Simulation summary

With r2SCAN, we obtain for In3 Ir2 Nb3 (P6̄2m) an E_hull of 53 meV atom⁻¹, a cohesive energy E_c of 5.42 eV atom⁻¹, a DOS at the Fermi level of 0.53 per eV per atom, a bare electronic specific heat coefficient γ of 10.08 mJ/(mol K²), a volumetric mass density of 11.41 g/cm³ and a heat of formation with spin-orbit effects included of -0.325 eV atom⁻¹.
With r2SCAN+rVV10, we obtain for Sr2AgAu3Bi4 (P-4m2) an E_hull of 76 meV atom⁻¹, a cohesive energy E_c of 3.31 eV atom⁻¹, a DOS at the Fermi level of 0.28 per eV per atom, a bare electronic specific heat coefficient γ of 6.5 mJ/(mol K²), a volumetric mass density of 10.28 g/cm³ and a heat of formation with spin-orbit effects included of -0.411 eV atom⁻¹.